Task: estimate the revPBE result for SnMn$_3$N (space group Pm$\bar{3}$m) (remark: other calculations of this phase find no net moment).
Answer: total magnetic moment 2.58 μB per formula unit

Task: estimate the r²SCAN result for IrRhO$_4$ (space group Cmmm) (remark: the magnetic order is undecided).
Answer: net magnetic moment 0.42 μB per formula unit

Q: What does AM05 give for GaNi$_6$Mg (space group P4/mmm)?
A: The magnetic moment is 2.07 μB/formula unit.

Q: What does r²SCAN give for Mn2FeNi9 (space group P-3m1)?
A: The total spin moment per formula unit is 16.51 μB.

Q: What does GGA-PBEsol give for FeCsS$_2$ (space group Immm)?
A: The net magnetic moment is 0.00 μB per formula unit.

Task: estimate the r²SCAN result for PtRh$_5$Co$_4$ (space group C222$_1$).
Answer: magnetic moment 12.69 μB per formula unit

Task: estimate the r2SCAN+rVV10 result for half-Heusler ErNiSb (space group F-43m) (remark: 4f moments left out).
Answer: net magnetic moment 0.00 μB/formula unit

Task: estimate the r²SCAN result for iron tetranitride (space group Fd$\bar{3}$m).
Answer: magnetic moment 2.0 μB per formula unit